Calculated properties

r²SCAN gives YPtZn₂ intermetallic [#63] a R at λ = 450 nm of 51 %, a R at λ = 550 nm of 55 %, a R at λ = 633 nm of 61 % and a R at λ = 650 nm of 63 %. r²SCAN gives Y₂ScZn₃ intermetallic [#123] a R at λ = 450 nm of 48 %, a R at λ = 550 nm of 49 %, a R at λ = 633 nm of 48 % and a R at λ = 650 nm of 48 %. r²SCAN predicts that CaLaPd₂Pt₆B₂ [#191] has a R at λ = 450 nm of 51 %, a R at λ = 550 nm of 55 %, a R at λ = 633 nm of 58 % and a R at λ = 650 nm of 58 %. r²SCAN gives Mg₅Zn₆Al intermetallic [#71] a R at λ = 450 nm of 84 %, a R at λ = 550 nm of 82 %, a R at λ = 633 nm of 84 % and a R at λ = 650 nm of 85 %.